Crystal & Symmetry & Case & Theory & Remark & 0–0 transition energy for hole capture starting from charge state 0 [eV] & Relaxation energy for hole capture in charge state 0 [eV] & Average vibrational quantum for hole capture by a center of charge 0 [meV] & Huang–Rhys factor (lower bound) for hole capture in the 0 charge state & ΔE$_{b}$ (classical, nonradiative hole capture, q = 0) [eV] & PL peak position for radiative hole capture by the 0 charge state [eV] \\
\hline
tetragonal PbTiO3 & P4mm & Bi on Pb's site & HSE & further charges may be stable & 2.63 & 0.72 & 80 & 9.0 & 1.26 & 1.91 \\